First-principles data

[PET-MAD-S 1.6 (machine-learned potential)] La2CrO6 (space group I-42m): unit cell volume (18 atoms) = 281.9 Å³, volume per atom = 15.66 Å³